Simulation summary

potassium sodium oxide (KNaO) (space group F-43m) by MACE-MPA-0 (machine-learned potential) → unit cell volume 229.6 Å³, number of atoms in the cell 12